Computed values

| Compound | Space group | Theory | r2SCAN harmonic phonon heat capacity at 298 K [J/(mol K)] |
|---|---|---|---|
| HgGaSbTe | R3m | r2SCAN+rVV10, harmonic, at constant volume | 96.4 |
| HfTaPS | Imm2 | r2SCAN, harmonic, at constant volume | 87.6 |